Computed values

[r2SCAN+rVV10] As–S glass (29 at.% As and 71 at.% S) (remark: a learned potential made the glass): vibrational entropy S_vib at 300 K = 4.04 k_B per atom, zero-point vibrational energy = 39.1 meV atom⁻¹
[r2SCAN+rVV10] LaSiO glass (atomic ratio La:Si:O = 18.2:18.2:63.6) (remark: a learned potential made the glass): vibrational entropy S_vib at 300 K = 2.37 k_B per atom, zero-point vibrational energy = 79.0 meV atom⁻¹
[r2SCAN+rVV10] amorphous Ge47S29Te24 (remark: a learned potential made the glass): vibrational entropy S_vib at 300 K = 4.64 k_B per atom, zero-point vibrational energy = 29.5 meV atom⁻¹
[r2SCAN+rVV10] titanium hafnium oxide glass (Ti0.77Hf0.23O2) (remark: a learned potential made the glass): vibrational entropy S_vib at 300 K = 2.12 k_B per atom, zero-point vibrational energy = 73.5 meV atom⁻¹
[r2SCAN] amorphous Fe52Co34B14 (remark: a learned potential made the glass): vibrational entropy S_vib at 300 K = 3.22 k_B per atom, zero-point vibrational energy = 44.4 meV atom⁻¹
[r2SCAN+rVV10] HfSiAlOx glass (Hf:Si:Al = 42:34:24) (remark: a learned potential made the glass): vibrational entropy S_vib at 300 K = 2.00 k_B per atom, zero-point vibrational energy = 85.4 meV atom⁻¹
[r2SCAN+rVV10] TaYZrOx glass (Ta:Y:Zr = 58:34:8) (remark: a learned potential made the glass): vibrational entropy S_vib at 300 K = 2.44 k_B per atom, zero-point vibrational energy = 68.8 meV atom⁻¹
[r2SCAN+rVV10] HfLaOx glass (Hf:La = 88:12) (remark: a learned potential made the glass): vibrational entropy S_vib at 300 K = 2.54 k_B per atom, zero-point vibrational energy = 65.5 meV atom⁻¹
[r2SCAN+rVV10] TaZrAlSiOx glass (Ta:Zr:Al:Si = 71:18:6:5) (remark: a learned potential made the glass): vibrational entropy S_vib at 300 K = 2.36 k_B per atom, zero-point vibrational energy = 73.5 meV atom⁻¹
[r2SCAN+rVV10] amorphous Ge29Sb14Se57 (remark: a learned potential made the glass): vibrational entropy S_vib at 300 K = 4.99 k_B per atom, zero-point vibrational energy = 25.5 meV atom⁻¹
[r2SCAN+rVV10] amorphous Ge15Se85 (remark: a learned potential made the glass): vibrational entropy S_vib at 300 K = 5.10 k_B per atom, zero-point vibrational energy = 26.4 meV atom⁻¹
[r2SCAN+rVV10] La-Hf-Al-O-N glass (cation ratio La:Hf:Al = 54:24:22, N/(N+O) = 0.48) (remark: a learned potential made the glass): vibrational entropy S_vib at 300 K = 2.78 k_B per atom, zero-point vibrational energy = 61.3 meV atom⁻¹
[r2SCAN] non-crystalline Co–Ta–Si (72 at.% Co, 10 at.% Ta and 18 at.% Si) (remark: a learned potential made the glass): vibrational entropy S_vib at 300 K = 3.45 k_B per atom, zero-point vibrational energy = 39.6 meV atom⁻¹
[r2SCAN] amorphous Co77Y23 (remark: a learned potential made the glass): vibrational entropy S_vib at 300 K = 4.14 k_B per atom, zero-point vibrational energy = 30.4 meV atom⁻¹
[r2SCAN+rVV10] amorphous As31Ge22Te47 (remark: a learned potential made the glass): vibrational entropy S_vib at 300 K = 5.30 k_B per atom, zero-point vibrational energy = 23.0 meV atom⁻¹
[r2SCAN+rVV10] SiAlBOx glass (Si:Al:B = 62:31:7) (remark: a learned potential made the glass): vibrational entropy S_vib at 300 K = 1.71 k_B per atom, zero-point vibrational energy = 102 meV atom⁻¹
[r2SCAN+rVV10] ZnHfSnInOx glass (Zn:Hf:Sn:In = 53:17:16:14) (remark: a learned potential made the glass): vibrational entropy S_vib at 300 K = 2.66 k_B per atom, zero-point vibrational energy = 61.4 meV atom⁻¹
[r2SCAN+rVV10] amorphous La64Mg29Si7 oxide (remark: a learned potential made the glass): vibrational entropy S_vib at 300 K = 2.83 k_B per atom, zero-point vibrational energy = 58.2 meV atom⁻¹
[r2SCAN+rVV10] Si-Mg-O-N glass (cation ratio Si:Mg = 62:38, N/(N+O) = 0.55) (remark: a learned potential made the glass): vibrational entropy S_vib at 300 K = 1.55 k_B per atom, zero-point vibrational energy = 97.8 meV atom⁻¹
[r2SCAN+rVV10] Sb–Se glass (6 at.% Sb and 94 at.% Se) (remark: a learned potential made the glass): vibrational entropy S_vib at 300 K = 5.42 k_B per atom, zero-point vibrational energy = 23.5 meV atom⁻¹
[r2SCAN+rVV10] LaHfAlOx glass (La:Hf:Al = 59:29:12) (remark: a learned potential made the glass): vibrational entropy S_vib at 300 K = 2.80 k_B per atom, zero-point vibrational energy = 58.8 meV atom⁻¹
[r2SCAN+rVV10] amorphous Si58B24Ge18 oxide (remark: a learned potential made the glass; the cells have voids): vibrational entropy S_vib at 300 K = 1.79 k_B per atom, zero-point vibrational energy = 106 meV atom⁻¹
[r2SCAN+rVV10] HfLaTiOx glass (Hf:La:Ti = 51:37:12) (remark: a learned potential made the glass): vibrational entropy S_vib at 300 K = 2.68 k_B per atom, zero-point vibrational energy = 62.0 meV atom⁻¹
[r2SCAN+rVV10] amorphous C44B35Si21 at 2.629 g/cm³ (remark: a learned potential made the glass): vibrational entropy S_vib at 300 K = 0.977 k_B per atom, zero-point vibrational energy = 120 meV atom⁻¹
[r2SCAN+rVV10] Sb–Te glass (22 at.% Sb and 78 at.% Te) (remark: a learned potential made the glass): vibrational entropy S_vib at 300 K = 6.18 k_B per atom, zero-point vibrational energy = 16.1 meV atom⁻¹
[r2SCAN] amorphous Co65Fe25B10 (remark: a learned potential made the glass; some cells are partly ordered): vibrational entropy S_vib at 300 K = 3.30 k_B per atom, zero-point vibrational energy = 42.9 meV atom⁻¹
[r2SCAN] amorphous Fe56Nb16Si16P12 (remark: a learned potential made the glass): vibrational entropy S_vib at 300 K = 3.33 k_B per atom, zero-point vibrational energy = 41.2 meV atom⁻¹
[r2SCAN+rVV10] HfTiTaOx glass (Hf:Ti:Ta = 59:24:17) (remark: a learned potential made the glass): vibrational entropy S_vib at 300 K = 2.33 k_B per atom, zero-point vibrational energy = 70.6 meV atom⁻¹
[r2SCAN+rVV10] Sn–Sb–Se glass (5 at.% Sn, 17 at.% Sb and 78 at.% Se) (remark: a learned potential made the glass): vibrational entropy S_vib at 300 K = 5.40 k_B per atom, zero-point vibrational energy = 22.9 meV atom⁻¹
[r2SCAN+rVV10] ZnInAlOx glass (Zn:In:Al = 49:39:12) (remark: a learned potential made the glass): vibrational entropy S_vib at 300 K = 2.66 k_B per atom, zero-point vibrational energy = 62.4 meV atom⁻¹
[r2SCAN+rVV10] Si–As–Te–Se glass (24 at.% Si, 30 at.% As, 26 at.% Te and 20 at.% Se) (remark: a learned potential made the glass): vibrational entropy S_vib at 300 K = 4.55 k_B per atom, zero-point vibrational energy = 33.2 meV atom⁻¹
[r2SCAN+rVV10] Sn–Ge–Te–Se glass (6 at.% Sn, 21 at.% Ge, 38 at.% Te and 35 at.% Se) (remark: a learned potential made the glass): vibrational entropy S_vib at 300 K = 5.39 k_B per atom, zero-point vibrational energy = 23.1 meV atom⁻¹